{"formula": "2H-molybdenum(IV) sulfide", "case": "Nd dopant on a Mo site, at the defect's most favorable μ limit", "xc": "r²SCAN+rVV10 with HSE06 band edges", "remark": "further charges may be stable; The perfect crystal gains by a distortion that a defect or a carrier set off in another calculation, so it is probably unstable at 0 K, and these numbers are for the undistorted form", "formation energy with Fermi level at valence band top (charge 0) [eV]": 5.13, "formation energy with Fermi level at valence band top (charge -1) [eV]": 5.28}
{"formula": "C2H6K3O8P", "sg": "P-1", "xc": "r²SCAN+rVV10", "mean Bader basin volume (K) [Å³]": 19.1, "mean Bader basin volume (H) [Å³]": 3.5, "mean Bader basin volume (C) [Å³]": 6.3, "mean Bader basin volume (P) [Å³]": 2.9, "mean Bader basin volume (O) [Å³]": 17.6}
{"formula": "MgAgSb", "sg": "F-43m", "xc": "r²SCAN+rVV10", "elastic constant (C11) [GPa]": 81.4, "elastic constant (C12) [GPa]": 62.3, "elastic constant (C44) [GPa]": 37.1}
{"formula": "Pu2RhCu3", "sg": "R-3m", "xc": "r2SCAN meta-GGA", "states at the Fermi level per eV per atom of its element (Pu 6d)": 0.47, "states at the Fermi level per eV per atom of its element (Pu 5f)": 1.43, "states at the Fermi level per eV per atom of its element (Rh 4d)": 0.31, "states at the Fermi level per eV per atom of its element (Cu 3d)": 0.097}
{"formula": "Mn4NiIrAl2", "sg": "P-4m2", "xc": "r²SCAN + SOC", "magnetic anisotropy constant [MJ/m³]": -2.04, "magnetic anisotropy energy [meV per magnetic atom]": -0.34, "spin magnetisation [T]": 0.16}
{"formula": "K2NaLaF6", "sg": "I4/m", "case": "-1.5% biaxial strain in the (001) plane", "xc": "r2SCAN meta-GGA", "mean electron mass [m_e]": 0.56}
{"formula": "beta-cupric hypophosphite", "xc": "HSE06 hybrid DFT", "calculated least direct gap [eV]": 4.31}
{"formula": "LiMg2Tl", "sg": "Fm-3m", "case": "electrons in the conduction band", "xc": "HSE06 + SOC", "Seebeck coefficient at 900 K (doping 1e+18 per cm³) [μV/K]": -16, "Seebeck coefficient at 900 K (doping 1e+19 per cm³) [μV/K]": -16, "Seebeck coefficient at 900 K (doping 1e+20 per cm³) [μV/K]": -17, "Seebeck coefficient at 900 K (doping 1e+21 per cm³) [μV/K]": -24}
{"formula": "GaAsP (12.5% P)/AlGaAs (31.25% Al) heterojunction, coherently strained to (110)-oriented GaAs", "xc": "HSE06 + SOC", "electron barrier from the first layer into the second [eV]": 0.194, "hole barrier from the first layer into the second [eV]": 0.139, "calculated first layer's gap [eV]": 1.387, "calculated second layer's gap [eV]": 1.719}
{"formula": "Ta2MoWC2", "sg": "P3m1", "xc": "DFT (PBEsol)", "energy of formation [eV/atom]": -0.39}
{"formula": "C16H16CaO5S", "sg": "Cmc21", "xc": "r²SCAN+rVV10", "bulk modulus [GPa]": 13}
{"formula": "disodium tetratellurite (Na2Te4O9)", "sg": "P-1", "case": "(010) face", "xc": "r2SCAN meta-GGA", "surface energy [J/m2]": 0.22}
{"formula": "α-barium aluminum pentafluoride", "case": "neutral missing Al atom, Al-rich", "xc": "r2SCAN meta-GGA", "defect formation energy [eV]": 17.02}
{"formula": "Zr3Nb2Ge3", "sg": "P63/mcm", "case": "(10-11) face", "xc": "r2SCAN meta-GGA", "surface energy [J/m2]": 2.11}
{"formula": "Sr0.5Pb0.5TiO3/SrTiO3 on SrTiO3(001)", "xc": "a dielectric-dependent hybrid + SOC", "hole barrier from the first layer into the second [eV]": 0.843, "calculated first layer's gap [eV]": 2.54, "calculated second layer's gap [eV]": 3.45}
{"formula": "Y2PdPt4Ga3", "sg": "P-4m2", "xc": "r2SCAN meta-GGA", "volume [Å³/atom]": 18.3}
{"formula": "Ba2CuIr3O12", "sg": "P-1", "xc": "r²SCAN+U", "energy of formation [eV/atom]": -1.41}
{"formula": "NbNi2Zn2", "sg": "Cmmm", "xc": "r2SCAN meta-GGA", "reflectance (450 nm) [%]": 52, "reflectance (550 nm) [%]": 59, "reflectance (633 nm) [%]": 67, "reflectance (650 nm) [%]": 68}
{"formula": "BiCo2F9", "sg": "C2", "xc": "r²SCAN+U", "highest mode slope [cm-1/GPa]": 1.6, "highest mode Gruneisen parameter": 0.05, "least Gruneisen parameter of modes from 50 cm-1": -0.7, "bulk modulus [GPa]": 19}
{"formula": "SrSn2Te3", "sg": "P-3m1", "xc": "MS0", "energy of formation [eV/atom]": -0.73}
{"formula": "RbKSnSe2S", "sg": "P-1", "xc": "r²SCAN+rVV10", "calculated least direct gap [eV]": 2.20, "calculated band gap with spin-orbit coupling [eV]": 2.16}
{"formula": "MgAg2Au", "sg": "F-43m", "xc": "r2SCAN meta-GGA", "reflectance (450 nm) [%]": 63, "reflectance (550 nm) [%]": 83, "reflectance (633 nm) [%]": 93, "reflectance (650 nm) [%]": 93}
{"formula": "Ti2Fe3Ge", "sg": "P63/mmc", "xc": "r2SCAN meta-GGA", "electrons per atom (filled shells, Ti 3d)": 2.9, "band centre from the Fermi level (filled shells, Ti 3d) [eV]": -1.96, "electrons per atom (filled shells, Fe 3d)": 6.8, "band centre from the Fermi level (filled shells, Fe 3d) [eV]": -2.62, "electrons per atom (filled shells, Ge 4s)": 1.4, "band centre from the Fermi level (filled shells, Ge 4s) [eV]": -9.89}
{"formula": "cubic trihafnium tetranitride", "sg": "I-43d", "measured": "bulk modulus = 227 GPa (cubic (c-Hf3N4))", "xc": "PBE+D3", "bulk modulus [GPa]": 237}